Calculated properties

Formula, Symmetry, Theory, Result
La₃Au₂In₃, P6̄2m, DFT-r2SCAN, resistivity times mean free path along worst axis 25.9 ×10⁻¹⁶ Ω m²
EuCo₂P₂, I4/mmm, DFT-r2SCAN, resistivity times mean free path along worst axis 17.6 ×10⁻¹⁶ Ω m²; spin polarisation of current 4 %
Sc₄TaN₅, Immm, DFT-r2SCAN, resistivity times mean free path along worst axis 56.9 ×10⁻¹⁶ Ω m²
Na₄ThNp₃S₈, R3̄m, DFT-r2SCAN, resistivity times mean free path along worst axis 84.4 ×10⁻¹⁶ Ω m²; spin polarisation of current 99 %
CrFeNi2, P4/mmm, DFT-r2SCAN, resistivity times mean free path along worst axis 29.7 ×10⁻¹⁶ Ω m²
LaPd₂Al₁₀, Fmmm, DFT-r2SCAN, resistivity times mean free path along worst axis 19.7 ×10⁻¹⁶ Ω m²
ScCuAl, Imma, DFT-r2SCAN, resistivity times mean free path along worst axis 12.8 ×10⁻¹⁶ Ω m²
NbIrZn, P6̄2m, DFT-r2SCAN, resistivity times mean free path along worst axis 17.8 ×10⁻¹⁶ Ω m²
ZrCu4Al8, I4/mmm, DFT-r2SCAN, resistivity times mean free path along worst axis 20.5 ×10⁻¹⁶ Ω m²
YCo₂GeC, Cmcm, DFT-r2SCAN, resistivity times mean free path along worst axis 23.9 ×10⁻¹⁶ Ω m²
Hf₂GaN, R3m, DFT-r2SCAN, resistivity times mean free path along worst axis 24.3 ×10⁻¹⁶ Ω m²
SrMg₆Au₄, P6̄m2, DFT-r2SCAN, resistivity times mean free path along worst axis 21.9 ×10⁻¹⁶ Ω m²
Zr₃MnAl₃Ge₂, P6̄2m, DFT-r2SCAN, resistivity times mean free path along worst axis 49.3 ×10⁻¹⁶ Ω m²
Y4PS2, C2/m, DFT-r2SCAN, resistivity times mean free path along worst axis 40.4 ×10⁻¹⁶ Ω m²
La₅Al₂Te₂, Cmce, r2SCAN+rVV10, resistivity times mean free path along worst axis 58.2 ×10⁻¹⁶ Ω m²; spin polarisation of current 19 %
La₂Cu₃Si₅, Ibam, DFT-r2SCAN, resistivity times mean free path along worst axis 41.3 ×10⁻¹⁶ Ω m²
AgIn₂Ga, Amm2, DFT-r2SCAN, resistivity times mean free path along worst axis 11.1 ×10⁻¹⁶ Ω m²
HfZr2Au6, C2/m, DFT-r2SCAN, resistivity times mean free path along worst axis 26.7 ×10⁻¹⁶ Ω m²
Nb2Mo3, I4/mmm, DFT-r2SCAN, resistivity times mean free path along worst axis 9.76 ×10⁻¹⁶ Ω m²
SrLaPt₂In₄, Amm2, DFT-r2SCAN, resistivity times mean free path along worst axis 19.8 ×10⁻¹⁶ Ω m²
Mg6Cu2Al, Immm, DFT-r2SCAN, resistivity times mean free path along worst axis 18.2 ×10⁻¹⁶ Ω m²
NaTa2Te4, C2/m, r2SCAN+rVV10, resistivity times mean free path along worst axis 65.0 ×10⁻¹⁶ Ω m²
YRh3Ga2, P6/mmm, DFT-r2SCAN, resistivity times mean free path along worst axis 28.6 ×10⁻¹⁶ Ω m²
NiCu, Cmmm, DFT-r2SCAN, resistivity times mean free path along worst axis 9.90 ×10⁻¹⁶ Ω m²
SrPdZrS₃, P2₁/m, DFT-r2SCAN, resistivity times mean free path along worst axis 357 ×10⁻¹⁶ Ω m²
Ti2NbPt, P42/mmc, DFT-r2SCAN, resistivity times mean free path along worst axis 22.5 ×10⁻¹⁶ Ω m²
CeCuAl, P6̄2m, DFT-r2SCAN, resistivity times mean free path along worst axis 53.9 ×10⁻¹⁶ Ω m²
AgAu₈Ge₂, C2/m, DFT-r2SCAN, resistivity times mean free path along worst axis 18.3 ×10⁻¹⁶ Ω m²
Zr₃Ti₃Ge₂Si, P6̄2m, DFT-r2SCAN, resistivity times mean free path along worst axis 43.5 ×10⁻¹⁶ Ω m²
SrMnIrAs₂, I4̄m2, DFT-r2SCAN, resistivity times mean free path along worst axis 39.5 ×10⁻¹⁶ Ω m²
NbCo₅Al₄, P4/mmm, DFT-r2SCAN, resistivity times mean free path along worst axis 32.6 ×10⁻¹⁶ Ω m²
MgZn2Ga3, Cmmm, DFT-r2SCAN, resistivity times mean free path along worst axis 8.09 ×10⁻¹⁶ Ω m²